compound	space group	system	method	remark	(2+/+) double donor level below the conduction band [eV]	(+/0) donor level above the valence band [eV]	(+/0) donor level below the conduction band [eV]	(0/-) acceptor level above the valence band [eV]	(0/-) acceptor level below the conduction band [eV]
tetragonal La4Si2O7S3	I41/amd, #141	vanadium-for-lanthanum substitution, Wyck. 16h, x/a = 0, y/b = 0.01, z/c = 0.34	r2SCAN with HSE06 band edges	further charges may be stable	3.69	0.70	3.04	1.53	2.21